DFT results

## double perovskite Ba₂DySbO₆, electron carriers
HSE06 results
300 K Seebeck coefficient when doped to 1e+18 carriers per cubic centimeter: -367 uV/K
300 K Seebeck coefficient when doped to 1e+19 carriers per cubic centimeter: -180 uV/K
300 K Seebeck coefficient when doped to 1e+20 carriers per cubic centimeter: -53 uV/K

## Y6NiBr10 (P-1), holes
HSE06 + SOC results
300 K Seebeck coefficient when doped to 1e+18 carriers per cubic centimeter: 584 uV/K
300 K Seebeck coefficient when doped to 1e+19 carriers per cubic centimeter: 387 uV/K
300 K Seebeck coefficient when doped to 1e+20 carriers per cubic centimeter: 197 uV/K
300 K Seebeck coefficient when doped to 1e+21 carriers per cubic centimeter: 49 uV/K

## BaTiF₆ (R3̄m), electron carriers
r2SCAN + SOC results
remark: The electrons are so heavy that they may hop rather than move in bands, which the calculation assumes
300 K Seebeck coefficient when doped to 1e+18 carriers per cubic centimeter: -784 uV/K
300 K Seebeck coefficient when doped to 1e+19 carriers per cubic centimeter: -586 uV/K
300 K Seebeck coefficient when doped to 1e+20 carriers per cubic centimeter: -388 uV/K
300 K Seebeck coefficient when doped to 1e+21 carriers per cubic centimeter: -192 uV/K

## CdIn4Sb4Se (R3m), holes
HSE06 + SOC results
300 K Seebeck coefficient when doped to 1e+18 carriers per cubic centimeter: 255 uV/K
300 K Seebeck coefficient when doped to 1e+19 carriers per cubic centimeter: 106 uV/K
300 K Seebeck coefficient when doped to 1e+20 carriers per cubic centimeter: 35 uV/K

## HgC₁₂N₆H₈Br₂ (P1̄), electron carriers
r2SCAN + SOC results
remark: The undoped crystal's own electrons and holes change the coefficient by 10 μV/K or more up to 10¹⁸ per cm³ at 900 K, and the second set's often at heavier doping and lower temperature too. Those values hang on the gap, and on giving electrons and holes the same relaxation time. r2SCAN usually makes a gap too narrow. HSE06 gives these bands a gap of 2.51 eV
300 K Seebeck coefficient when doped to 1e+18 carriers per cubic centimeter: -659 uV/K
300 K Seebeck coefficient when doped to 1e+19 carriers per cubic centimeter: -460 uV/K
300 K Seebeck coefficient when doped to 1e+20 carriers per cubic centimeter: -262 uV/K
300 K Seebeck coefficient when doped to 1e+21 carriers per cubic centimeter: -72 uV/K

## Ba₄ZrO₆ (R3̄c), p-type carriers
r2SCAN + SOC results
300 K Seebeck coefficient when doped to 1e+18 carriers per cubic centimeter: 552 uV/K
300 K Seebeck coefficient when doped to 1e+19 carriers per cubic centimeter: 356 uV/K
300 K Seebeck coefficient when doped to 1e+20 carriers per cubic centimeter: 178 uV/K
300 K Seebeck coefficient when doped to 1e+21 carriers per cubic centimeter: 73 uV/K

## breyite (CaSiO3) (P-1), holes
r2SCAN + SOC results
300 K Seebeck coefficient when doped to 1e+18 carriers per cubic centimeter: 714 uV/K
300 K Seebeck coefficient when doped to 1e+19 carriers per cubic centimeter: 515 uV/K
300 K Seebeck coefficient when doped to 1e+20 carriers per cubic centimeter: 317 uV/K
300 K Seebeck coefficient when doped to 1e+21 carriers per cubic centimeter: 117 uV/K

## beta-SeO₂, p-type carriers
HSE06 + SOC results
300 K Seebeck coefficient when doped to 1e+18 carriers per cubic centimeter: 619 uV/K
300 K Seebeck coefficient when doped to 1e+19 carriers per cubic centimeter: 422 uV/K
300 K Seebeck coefficient when doped to 1e+20 carriers per cubic centimeter: 230 uV/K
300 K Seebeck coefficient when doped to 1e+21 carriers per cubic centimeter: 86 uV/K

## BaSrGa₄O₈ (Imm2), p-type carriers
HSE06 + SOC results
300 K Seebeck coefficient when doped to 1e+18 carriers per cubic centimeter: 710 uV/K
300 K Seebeck coefficient when doped to 1e+19 carriers per cubic centimeter: 512 uV/K
300 K Seebeck coefficient when doped to 1e+20 carriers per cubic centimeter: 320 uV/K
300 K Seebeck coefficient when doped to 1e+21 carriers per cubic centimeter: 158 uV/K

## Ba2SiS4 (P21/m), holes
r2SCAN + SOC results
300 K Seebeck coefficient when doped to 1e+18 carriers per cubic centimeter: 619 uV/K
300 K Seebeck coefficient when doped to 1e+19 carriers per cubic centimeter: 421 uV/K
300 K Seebeck coefficient when doped to 1e+20 carriers per cubic centimeter: 226 uV/K
300 K Seebeck coefficient when doped to 1e+21 carriers per cubic centimeter: 62 uV/K

## La₃ReO₈ (Cmcm), p-type carriers
HSE06 + SOC results
300 K Seebeck coefficient when doped to 1e+18 carriers per cubic centimeter: 738 uV/K
300 K Seebeck coefficient when doped to 1e+19 carriers per cubic centimeter: 539 uV/K
300 K Seebeck coefficient when doped to 1e+20 carriers per cubic centimeter: 341 uV/K
300 K Seebeck coefficient when doped to 1e+21 carriers per cubic centimeter: 146 uV/K

## ordered GeTe₀.₈S₀.₂ (Imm2), electron carriers
r2SCAN + SOC results
remark: The undoped crystal's own electrons and holes change the coefficient by 10 μV/K or more up to 10¹⁹ per cm³ at 600 K and up to 10²⁰ at 900 K, and the second set's often at heavier doping and lower temperature too. Those values, of which some even have their sign reversed, hang on the gap, and on giving electrons and holes the same relaxation time. r2SCAN usually makes a gap too narrow. HSE06 gives these bands a gap of 0.47 eV
300 K Seebeck coefficient when doped to 1e+18 carriers per cubic centimeter: -469 uV/K
300 K Seebeck coefficient when doped to 1e+19 carriers per cubic centimeter: -283 uV/K
300 K Seebeck coefficient when doped to 1e+20 carriers per cubic centimeter: -123 uV/K
300 K Seebeck coefficient when doped to 1e+21 carriers per cubic centimeter: -56 uV/K

## MoO₂F₂ (Cmcm), electron carriers
HSE06 + SOC results
300 K Seebeck coefficient when doped to 1e+18 carriers per cubic centimeter: -600 uV/K
300 K Seebeck coefficient when doped to 1e+19 carriers per cubic centimeter: -402 uV/K
300 K Seebeck coefficient when doped to 1e+20 carriers per cubic centimeter: -205 uV/K
300 K Seebeck coefficient when doped to 1e+21 carriers per cubic centimeter: -66 uV/K

## LaAgZnAs2 (P3m1), electrons
r2SCAN + SOC results
remark: The undoped crystal's own electrons and holes change the coefficient by 10 μV/K or more up to 10¹⁸ per cm³ at 600 K and up to 10¹⁹ at 900 K, and the second set's often at heavier doping and lower temperature too. Those values hang on the gap, and on giving electrons and holes the same relaxation time. r2SCAN usually makes a gap too narrow. HSE06 gives these bands a gap of 0.71 eV
300 K Seebeck coefficient when doped to 1e+18 carriers per cubic centimeter: -368 uV/K
300 K Seebeck coefficient when doped to 1e+19 carriers per cubic centimeter: -218 uV/K
300 K Seebeck coefficient when doped to 1e+20 carriers per cubic centimeter: -148 uV/K
300 K Seebeck coefficient when doped to 1e+21 carriers per cubic centimeter: -67 uV/K

## CaAl2Sb2O7 (R32), electrons
HSE06 + SOC results
300 K Seebeck coefficient when doped to 1e+18 carriers per cubic centimeter: -608 uV/K
300 K Seebeck coefficient when doped to 1e+19 carriers per cubic centimeter: -409 uV/K
300 K Seebeck coefficient when doped to 1e+20 carriers per cubic centimeter: -211 uV/K
300 K Seebeck coefficient when doped to 1e+21 carriers per cubic centimeter: -44 uV/K

## BaLaAuS3 (Cmcm), holes
r2SCAN + SOC results
300 K Seebeck coefficient when doped to 1e+18 carriers per cubic centimeter: 504 uV/K
300 K Seebeck coefficient when doped to 1e+19 carriers per cubic centimeter: 310 uV/K
300 K Seebeck coefficient when doped to 1e+20 carriers per cubic centimeter: 145 uV/K
300 K Seebeck coefficient when doped to 1e+21 carriers per cubic centimeter: 70 uV/K